Computed values

Task: estimate the DFT-r2SCAN result for the aluminum silicide Al2Si in P4/nmm, no. 129.
Answer: volume of the conventional unit cell 96.38 Å³ and number of atoms in the cell 6

Q: What does DFT-r2SCAN give for the barium copper phosphide BaCu5P3 in Cmcm, no. 63?
A: The volume of the conventional unit cell is 562.7 Å³, the number of formula units Z is 4 and the volume per atom is 15.63 Å³.

Task: estimate the r²SCAN+U result for the potassium cobalt molybdenum oxide K4CoMo4O15 in P-1, no. 2.
Answer: volume of the conventional unit cell (Z = 2) 749.8 Å³ and volume per atom 15.62 Å³

Q: What does r²SCAN+rVV10 give for pre-perovskite PbTiO3 in I4/m?
A: The volume of the conventional unit cell (40 atoms) is 576.7 Å³ and the volume per atom is 14.42 Å³.

Task: estimate the DFT (LDA) result for L10 FeNi.
Answer: volume of the conventional unit cell 20.70 Å³ and number of atoms in the cell 2

Q: What does DFT-r2SCAN give for intermetallic Ba4Ca3Mg in P4/mmm, no. 123?
A: The volume of the conventional unit cell (8 atoms) is 412.0 Å³ and the volume per atom is 51.50 Å³.

Q: What does MACE-MPA-0 (machine-learned potential) give for SrPbHf2O6 in Imm2?
A: The volume of the conventional unit cell (Z = 2) is 282.1 Å³ and the volume per atom is 14.10 Å³.

Task: estimate the DFT-r2SCAN result for Ir3TeSe5 in Cm, no. 8.
Answer: volume of the conventional unit cell (Z = 2) 368.3 Å³ and volume per atom 20.46 Å³

Q: What does EAM (force field) give for intermetallic Co5Pd in P-3m1, no. 164?
A: The volume of the conventional unit cell (Z = 2) is 142.6 Å³.

Task: estimate the DFT-r2SCAN result for the platinum selenide Pt2Se3 in C2/m, no. 12.
Answer: volume of the conventional unit cell (Z = 4) 430.0 Å³ and volume per atom 21.50 Å³

Q: What does r²SCAN+SOC give for TlAgNa2Br5Cl in P1, no. 1?
A: The volume of the conventional unit cell (Z = 1) is 287.9 Å³ and the volume per atom is 28.79 Å³.

Task: estimate the SevenNet-0+D3(BJ) (machine-learned potential) result for As2O3 in Pccn (remark: doubtful: it relaxed to a cell whose proportions differ from the given one's by over 8%).
Answer: volume of the conventional unit cell 298.2 Å³, number of atoms in the cell 20 and volume per atom 14.91 Å³